Simulation summary

Q: What does BLYP give for the (11-20) surface of ZrCrAlC in P-6m2 (7.7 Å film) (remark: doubtful)?
A: The DOS within ~0.2 eV of EF is 0.657 states/eV per atom, the spin polarisation near the Fermi level is 6.88 % and the maximum site-projected spin moment is 1.886 μB.

Q: What does DFT-HSE06 give for Sr on Ag's site in Ba4AgAuO6 in Cmcm (remark: further charges may be stable)?
A: The (-/+) transition level above the valence band is 2.08 eV and the (-/+) transition level below the conduction band is 0.98 eV.

Task: estimate the r2SCAN+U result for Fe2TiO5 in Cmcm.
Answer: elastic constant C44 76.3 GPa, elastic constant C55 96.7 GPa and elastic constant C66 43.2 GPa

Task: estimate the r2SCAN+SOC result for HfMnRuRh in F-43m.
Answer: μ_orb of Hf (spins ∥ [1 −1 1]) -0.002 μB

Q: What does DFT-r2SCAN give for Hf7SiO16 in F-43m (remark: without LO-TO splitting)?
A: The maximum zone-center phonon frequency (no LO-TO splitting) is 801 cm-1.

Q: What does DFT-HSE06 give for a complex of a substitutional antimony impurity and interstitial hydrogen in Si-I?
A: The (0/2+) transition level above the valence band is 0.06 eV and the (0/2+) transition level below the conduction band is 1.09 eV.

Task: estimate the DFT-r2SCAN result for Ni15ZnGe4 in P4/mmm.
Answer: magnetization 0.14 T and Fermi-level spin polarization -66 %

Q: What does r2SCAN+rVV10 give for C2H10CeCl3O3 in P-1?
A: The bulk modulus B0 is 19 GPa.

Task: estimate the DFT-PBEsol result for B19 TiAu in Pmma (under uniaxial strain of +1.5% in the [010] direction, other dimensions fixed).
Answer: total magnetic moment per atom 0.29 μB/atom

Task: estimate the PBEsol+DMFT result for LuVPO in Pmma (-1% biaxial strain in the (100) plane).
Answer: highest long-lived on-site d-electron moment in the paramagnetic (PM) phase 2.818 μB and largest unscreened (instantaneous) d-shell local moment 2.999 μB

Q: What does DFT-r2SCAN give for Ti2AlN in R3m?
A: The distance between the nearest titanium and nitrogen atoms is 2.07 Å and the distance between the nearest titanium and aluminum atoms is 2.82 Å.

Task: estimate the DFT-r2SCAN result for LaYCu4 in Immm.
Answer: bulk modulus B0 80 GPa